r2SCAN+rVV10 predicts that BaGaBi2 (C2/c, monoclinic) has a Ga NQCC (absolute value) of 6.21 MHz, a highest Ga NQR frequency of 3.39 MHz, a zz component of the Bi electric-field-gradient tensor in its principal axis system of 45.7 ×10²¹ V/m², a bismuth electric field gradient (EFG) asymmetry parameter of 0.52, a Bi NQCC (absolute value) of 466 MHz and a highest Bi NQR frequency of 75.9 MHz.
r2SCAN predicts that NaLi2AgS2 (Ibam) has a Li NQCC (absolute value) of 0.083 MHz, a highest Li NQR frequency of 0.042 MHz, a zz component of the Ag electric-field-gradient tensor in its principal axis system of -21.9 ×10²¹ V/m², a silver electric field gradient (EFG) asymmetry parameter of 0.22, a zz component of the S electric-field-gradient tensor in its principal axis system of 6.75 ×10²¹ V/m² and a sulfur electric field gradient (EFG) asymmetry parameter of 0.01.
r2SCAN+rVV10 predicts that RbNaThSe3 (P21/m) has a Na NQCC (absolute value) of 0.692 MHz, a highest Na NQR frequency of 0.399 MHz, a zz component of the Th electric-field-gradient tensor in its principal axis system of 12.7 ×10²¹ V/m², a thorium electric field gradient (EFG) asymmetry parameter of 0.09, a Th NQCC (absolute value) of 956 MHz and a highest Th NQR frequency of 286 MHz.
r2SCAN+rVV10 predicts that Cu2HgI4 (P-42m, tetragonal) has an I NQCC (absolute value) of 523 MHz and a highest I NQR frequency of 140 MHz.
r2SCAN gives SrMg3Pd2 (P6/mmm) a Mg NQCC (absolute value) of 10.2 MHz, a highest Mg NQR frequency of 3.06 MHz, a zz component of the Pd electric-field-gradient tensor in its principal axis system of 2.99 ×10²¹ V/m², a palladium electric field gradient (EFG) asymmetry parameter of 0.00, a Pd NQCC (absolute value) of 47.8 MHz and a highest Pd NQR frequency of 14.3 MHz.
r2SCAN gives CuScS2 (P3m1, trigonal) a Sc NQCC (absolute value) of 2.96 MHz and a highest Sc NQR frequency of 0.635 MHz.
r2SCAN+rVV10 gives ScI3 (R-3, rhombohedral) an I NQCC (absolute value) of 332 MHz and a highest I NQR frequency of 98.9 MHz.
r2SCAN gives Y3MgIn2 (P4/mmm, tetragonal) an In NQCC (absolute value) of 92.1 MHz and a highest In NQR frequency of 15.3 MHz.
r2SCAN predicts that KBiBeF6 (P21/m, monoclinic) has a Bi NQCC (absolute value) of 72.8 MHz, a highest Bi NQR frequency of 11.2 MHz, a zz component of the Be electric-field-gradient tensor in its principal axis system of -0.092 ×10²¹ V/m², a beryllium electric field gradient (EFG) asymmetry parameter of 0.74, a Be NQCC (absolute value) of 0.118 MHz and a highest Be NQR frequency of 0.064 MHz.
r2SCAN gives BaPd2Ge2 (Cmcm, orthorhombic) a Pd NQCC (absolute value) of 133 MHz, a highest Pd NQR frequency of 37.6 MHz, a zz component of the Ge electric-field-gradient tensor in its principal axis system of 9.05 ×10²¹ V/m², a germanium electric field gradient (EFG) asymmetry parameter of 0.20, a Ge NQCC (absolute value) of 42.9 MHz and a highest Ge NQR frequency of 7.13 MHz.
r2SCAN predicts that Pb2NbO2(SeO3)2Br (P21, monoclinic) has a Br NQCC (absolute value) of 30.7 MHz and a highest Br NQR frequency of 16.8 MHz.
r2SCAN predicts that Y2CuGaGe2 (Pmm2, orthorhombic) has a Ga NQCC (absolute value) of 8.61 MHz and a highest Ga NQR frequency of 4.37 MHz.